Computed values

| crystal | space group | functional | result | expt. |
|---|---|---|---|---|
| CuIrRh3 | P-1 | r²SCAN | E_hull 47 meV/atom; E_coh 5.44 eV per atom; total DOS at the Fermi energy 1.09 per eV per atom; bare electronic specific heat coefficient γ 12.85 mJ/(mol K²); volumetric mass density 13.91 g/cm^3; heat of formation with spin-orbit effects included 0.023 eV per atom | - |
| NiSr2SbO6 | C2/m | r2SCAN+U | E_hull 41 meV/atom; total DOS at the Fermi energy 0.02 per eV per atom; bare electronic specific heat coefficient γ 0.5 mJ/(mol K²); volumetric mass density 6.15 g/cm^3; heat of formation with spin-orbit effects included -2.198 eV per atom | - |
| Zn6MnHf2 | P-3m1 | r²SCAN | E_hull 47 meV/atom; E_coh 2.93 eV per atom; total DOS at the Fermi energy 0.53 per eV per atom; bare electronic specific heat coefficient γ 11.16 mJ/(mol K²); volumetric mass density 9.46 g/cm^3; heat of formation with spin-orbit effects included -0.180 eV per atom | - |
| NiZrB4 | Pbam | r²SCAN | E_hull 8 meV/atom; E_coh 6.46 eV per atom; total DOS at the Fermi energy 0.29 per eV per atom; bare electronic specific heat coefficient γ 4.08 mJ/(mol K²); volumetric mass density 6.03 g/cm^3 | - |
| Y2In3Ge3 | Pmmm | r²SCAN | E_hull 80 meV/atom; E_coh 3.83 eV per atom; total DOS at the Fermi energy 0.44 per eV per atom; bare electronic specific heat coefficient γ 8.32 mJ/(mol K²); volumetric mass density 6.91 g/cm^3 | - |
| CuNi3Co2 | P4/mmm | r²SCAN | E_hull 30 meV/atom; E_coh 4.54 eV per atom; total DOS at the Fermi energy 0.72 per eV per atom; bare electronic specific heat coefficient γ 10.20 mJ/(mol K²); volumetric mass density 9.24 g/cm^3 | - |
| Cr8Cu3GeS16 | R3m | r²SCAN | E_hull 0.0 meV/atom; E_coh 4.13 eV per atom; total DOS at the Fermi energy 0.29 per eV per atom; bare electronic specific heat coefficient γ 18.8 mJ/(mol K²); volumetric mass density 4.07 g/cm^3 | - |
| Ti5InSe2S6 | C2/m | r²SCAN | E_hull 38 meV/atom; E_coh 4.92 eV per atom; total DOS at the Fermi energy 0.37 per eV per atom; bare electronic specific heat coefficient γ 12.2 mJ/(mol K²); volumetric mass density 4.32 g/cm^3 | - |
| RuMn3Cu3CaO12 | R-3 | r2SCAN+U | E_hull 13 meV/atom; total DOS at the Fermi energy 0.16 per eV per atom; bare electronic specific heat coefficient γ 7.6 mJ/(mol K²); volumetric mass density 5.90 g/cm^3 | - |
| Pd2NiTe4 | C2/m | r²SCAN | E_hull 34 meV/atom; E_coh 3.41 eV per atom; total DOS at the Fermi energy 0.48 per eV per atom; bare electronic specific heat coefficient γ 7.98 mJ/(mol K²); volumetric mass density 8.33 g/cm^3; heat of formation with spin-orbit effects included -0.273 eV per atom | - |
| Ni8GeAs2 | C2/m | r²SCAN | E_hull 39 meV/atom; E_coh 4.45 eV per atom; total DOS at the Fermi energy 0.57 per eV per atom; bare electronic specific heat coefficient γ 14.7 mJ/(mol K²); volumetric mass density 9.02 g/cm^3 | - |
| pašavaite (Pb2Pd3Te2) | - | r²SCAN | E_hull 3 meV/atom; E_coh 3.62 eV per atom; total DOS at the Fermi energy 0.23 per eV per atom; bare electronic specific heat coefficient γ 3.71 mJ/(mol K²); volumetric mass density 9.58 g/cm^3; heat of formation with spin-orbit effects included -0.361 eV per atom | density = 9.9 g/cm³ (pašavaite, orthorhombic) |
| RuLa2Ge | P21/m | r²SCAN | E_hull 97 meV/atom; E_coh 5.09 eV per atom; total DOS at the Fermi energy 0.75 per eV per atom; bare electronic specific heat coefficient γ 7.04 mJ/(mol K²); volumetric mass density 7.32 g/cm^3 | - |
| PdNi2MnN | P4/mmm | r²SCAN | E_hull 0.0 meV/atom; E_coh 4.55 eV per atom; total DOS at the Fermi energy 0.57 per eV per atom; bare electronic specific heat coefficient γ 6.65 mJ/(mol K²); volumetric mass density 8.62 g/cm^3 | - |
| InAu4Sc | Cmmm | r²SCAN | E_hull 20 meV/atom; E_coh 3.89 eV per atom; total DOS at the Fermi energy 0.35 per eV per atom; bare electronic specific heat coefficient γ 4.98 mJ/(mol K²); volumetric mass density 14.19 g/cm^3; heat of formation with spin-orbit effects included -0.546 eV per atom | - |
| Pt2CoV | P4/mmm | r²SCAN | E_hull 30 meV/atom; E_coh 5.62 eV per atom; total DOS at the Fermi energy 0.69 per eV per atom; bare electronic specific heat coefficient γ 6.52 mJ/(mol K²); volumetric mass density 15.06 g/cm^3; heat of formation with spin-orbit effects included -0.422 eV per atom | - |
| Sn2AgCaTe4 | P2/m | r2SCAN+rVV10 | E_hull 66 meV/atom; E_coh 3.38 eV per atom; total DOS at the Fermi energy 0.24 per eV per atom; bare electronic specific heat coefficient γ 4.56 mJ/(mol K²); volumetric mass density 6.23 g/cm^3; heat of formation with spin-orbit effects included -0.581 eV per atom | - |
| Co6TaTi5 | Cmmm | r²SCAN | E_hull 9 meV/atom; E_coh 5.34 eV per atom; total DOS at the Fermi energy 0.67 per eV per atom; bare electronic specific heat coefficient γ 19.1 mJ/(mol K²); volumetric mass density 7.92 g/cm^3; heat of formation with spin-orbit effects included -0.367 eV per atom | - |
| Al2GaPtSr | I4mm | r²SCAN | E_hull 36 meV/atom; E_coh 4.31 eV per atom; total DOS at the Fermi energy 0.36 per eV per atom; bare electronic specific heat coefficient γ 4.25 mJ/(mol K²); volumetric mass density 6.64 g/cm^3; heat of formation with spin-orbit effects included -0.800 eV per atom | - |
| W2V2TaSi10 | I4/mmm | r²SCAN | E_hull 46 meV/atom; E_coh 5.68 eV per atom; total DOS at the Fermi energy 0.25 per eV per atom; bare electronic specific heat coefficient γ 8.8 mJ/(mol K²); volumetric mass density 7.76 g/cm^3; heat of formation with spin-orbit effects included -0.347 eV per atom | - |
| CrCoAs2 | Pmn21 | r²SCAN | E_hull 48 meV/atom; E_coh 3.75 eV per atom; total DOS at the Fermi energy 0.39 per eV per atom; bare electronic specific heat coefficient γ 3.68 mJ/(mol K²); volumetric mass density 7.16 g/cm^3 | - |
| Sn3GaRh2Ca2 | Cm | r²SCAN | E_hull 23 meV/atom; E_coh 4.15 eV per atom; total DOS at the Fermi energy 0.39 per eV per atom; bare electronic specific heat coefficient γ 7.44 mJ/(mol K²); volumetric mass density 6.91 g/cm^3; heat of formation with spin-orbit effects included -0.693 eV per atom | - |
| Sn3CoSc | Cmmm | r²SCAN | E_hull 142 meV/atom; E_coh 3.85 eV per atom; total DOS at the Fermi energy 0.49 per eV per atom; bare electronic specific heat coefficient γ 5.85 mJ/(mol K²); volumetric mass density 6.90 g/cm^3; heat of formation with spin-orbit effects included -0.145 eV per atom | - |
| Bi2Pd9Te | P4/mmm | r²SCAN | E_hull 65 meV/atom; E_coh 3.84 eV per atom; total DOS at the Fermi energy 0.91 per eV per atom; bare electronic specific heat coefficient γ 25.8 mJ/(mol K²); volumetric mass density 12.14 g/cm^3; heat of formation with spin-orbit effects included -0.152 eV per atom | - |